crystal, space group, system, functional, remark, result
Ruddlesden-Popper dibarium stannate, I4/mmm, V_Ba defect, r²SCAN with HSE06 band edges, -, "E_ZPL (electron capture, initial charge -1) 3.11 eV; relaxation energy for electron capture in charge state -1 0.93 eV; average vibrational quantum for electron capture by a centre of charge -1 45 meV; S (Huang–Rhys, lower bound) for e⁻ capture at q = -1 20.6; classical barrier height Eb for radiationless electron capture at defect charge -1 1.28 eV; peak emission energy Eem for electron capture at charge -1 (if radiative) 2.18 eV"
layered perovskite Ca₃Ti₂O₇, -, Al_Ti defect, r²SCAN with HSE06 band edges, -, "E_ZPL (electron capture, initial charge 0) 3.09 eV; relaxation energy for electron capture in charge state 0 1.17 eV; average vibrational quantum for electron capture by a centre of charge 0 62 meV; S (Huang–Rhys, lower bound) for e⁻ capture at q = 0 18.9; classical barrier height Eb for radiationless electron capture at defect charge 0 0.79 eV; peak emission energy Eem for electron capture at charge 0 (if radiative) 1.92 eV"
Zn₃GaAlSe₆, R3, Mg_Al defect, r²SCAN with HSE06 band edges, further charges may be stable, "E_ZPL (electron capture, initial charge 0) 2.13 eV; relaxation energy for electron capture in charge state 0 0.47 eV; average vibrational quantum for electron capture by a centre of charge 0 19 meV; S (Huang–Rhys, lower bound) for e⁻ capture at q = 0 25.4; classical barrier height Eb for radiationless electron capture at defect charge 0 1.44 eV; peak emission energy Eem for electron capture at charge 0 (if radiative) 1.65 eV"
SrSnTeO₆, P312, Sn_Sr defect, r²SCAN with HSE06 band edges, further charges may be stable, "E_ZPL (electron capture, initial charge +2) 2.38 eV; relaxation energy for electron capture in charge state +2 0.92 eV; average vibrational quantum for electron capture by a centre of charge +2 48 meV; S (Huang–Rhys, lower bound) for e⁻ capture at q = +2 19.1; classical barrier height Eb for radiationless electron capture at defect charge +2 0.57 eV; peak emission energy Eem for electron capture at charge +2 (if radiative) 1.45 eV"
beta-zinc(II) oxalate, -, V_C defect, r²SCAN with HSE06 band edges, -, ZPL position for hole capture by a center of charge -1 2.81 eV
TlPt₂Se₃, P3̄m1, V_Se defect, r²SCAN with HSE06 band edges, further charges may be stable, ZPL position for hole capture by a center of charge -1 0.71 eV; structural relaxation energy after a defect of charge -1 captures a hole 0.19 eV; average phonon energy ⟨ħω⟩ for hole trapping at a defect of charge -1 13 meV; lower-bound estimate of the Huang–Rhys parameter S for hole trapping in charge state -1 14.4; classical barrier height Eb for nonradiative h⁺ capture at q = -1 0.37 eV; emission maximum assuming radiative hole capture by a center of charge -1 0.53 eV
ordered AlSb₀.₅As₀.₅, P4̄m2, V_Al defect, HSE, further charges may be stable, "E_ZPL (electron capture, initial charge 0) 0.94 eV; relaxation energy for electron capture in charge state 0 0.41 eV; average vibrational quantum for electron capture by a centre of charge 0 24 meV; S (Huang–Rhys, lower bound) for e⁻ capture at q = 0 17.3; classical barrier height Eb for radiationless electron capture at defect charge 0 0.17 eV; peak emission energy Eem for electron capture at charge 0 (if radiative) 0.53 eV"
P-copper(I) tetrathiomolybdate, -, F_S defect, r²SCAN+rVV10 with HSE06 band edges, -, ZPL position for hole capture by a center of charge 0 0.98 eV; structural relaxation energy after a defect of charge 0 captures a hole 0.12 eV; average phonon energy ⟨ħω⟩ for hole trapping at a defect of charge 0 39 meV; lower-bound estimate of the Huang–Rhys parameter S for hole trapping in charge state 0 3.1; classical barrier height Eb for nonradiative h⁺ capture at q = 0 1.55 eV; emission maximum assuming radiative hole capture by a center of charge 0 0.86 eV
La3YO6, R-3, "N on O's site, site 18f at 0.03 0.21 0.41", r²SCAN with HSE06 band edges, -, "E_ZPL (electron capture, initial charge 0) 3.11 eV; average vibrational quantum for electron capture by a centre of charge 0 44 meV; S (Huang–Rhys, lower bound) for e⁻ capture at q = 0 23.4; classical barrier height Eb for radiationless electron capture at defect charge 0 1.07 eV; peak emission energy Eem for electron capture at charge 0 (if radiative) 2.09 eV"
Li3BN2, P21/c, "N vacancy, site 4e at 0.49 0.2 0.13", r²SCAN with HSE06 band edges, further charges may be stable, ZPL position for hole capture by a center of charge 0 3.52 eV; structural relaxation energy after a defect of charge 0 captures a hole 0.99 eV; average phonon energy ⟨ħω⟩ for hole trapping at a defect of charge 0 79 meV; lower-bound estimate of the Huang–Rhys parameter S for hole trapping in charge state 0 12.5; classical barrier height Eb for nonradiative h⁺ capture at q = 0 1.62 eV; emission maximum assuming radiative hole capture by a center of charge 0 2.53 eV
Sr2VN3, C2/c, Si on V's site, r²SCAN with HSE06 band edges, further charges may be stable, "E_ZPL (electron capture, initial charge 0) 1.88 eV; relaxation energy for electron capture in charge state 0 0.46 eV; average vibrational quantum for electron capture by a centre of charge 0 62 meV; S (Huang–Rhys, lower bound) for e⁻ capture at q = 0 7.5; classical barrier height Eb for radiationless electron capture at defect charge 0 1.09 eV; peak emission energy Eem for electron capture at charge 0 (if radiative) 1.41 eV"
ordered Hf₀.₅Ti₀.₅O₂, P1̄, Ce_Hf defect, r²SCAN with HSE06 band edges, further charges may be stable, ZPL position for hole capture by a center of charge -1 3.49 eV; structural relaxation energy after a defect of charge -1 captures a hole 0.63 eV; average phonon energy ⟨ħω⟩ for hole trapping at a defect of charge -1 78 meV; lower-bound estimate of the Huang–Rhys parameter S for hole trapping in charge state -1 8.0; classical barrier height Eb for nonradiative h⁺ capture at q = -1 3.26 eV; emission maximum assuming radiative hole capture by a center of charge -1 2.86 eV
La(CN₂)Cl, P2₁/m, Laᵢ defect, r²SCAN with HSE06 band edges, -, ZPL position for hole capture by a center of charge +2 2.90 eV; structural relaxation energy after a defect of charge +2 captures a hole 0.50 eV; average phonon energy ⟨ħω⟩ for hole trapping at a defect of charge +2 59 meV; lower-bound estimate of the Huang–Rhys parameter S for hole trapping in charge state +2 8.5; classical barrier height Eb for nonradiative h⁺ capture at q = +2 2.90 eV; emission maximum assuming radiative hole capture by a center of charge +2 2.40 eV
tetragonal cadmium diphosphide, -, "C_P defect, site 8b at 0.02 0.02 0.63", r²SCAN with HSE06 band edges, -, "E_ZPL (electron capture, initial charge 0) 1.52 eV; relaxation energy for electron capture in charge state 0 0.21 eV; average vibrational quantum for electron capture by a centre of charge 0 45 meV; S (Huang–Rhys, lower bound) for e⁻ capture at q = 0 4.7; classical barrier height Eb for radiationless electron capture at defect charge 0 2.01 eV; peak emission energy Eem for electron capture at charge 0 (if radiative) 1.31 eV"
IGZO, R3m, Nb_Ga defect, r²SCAN with HSE06 band edges, further charges may be stable, ZPL position for hole capture by a center of charge +1 2.62 eV; structural relaxation energy after a defect of charge +1 captures a hole 0.89 eV; average phonon energy ⟨ħω⟩ for hole trapping at a defect of charge +1 77 meV; lower-bound estimate of the Huang–Rhys parameter S for hole trapping in charge state +1 11.5
La2O2Se, P-3m1, Tm on La's site, r²SCAN with HSE06 band edges, -, ZPL position for hole capture by a center of charge -1 3.08 eV; average phonon energy ⟨ħω⟩ for hole trapping at a defect of charge -1 44 meV; emission maximum assuming radiative hole capture by a center of charge -1 2.37 eV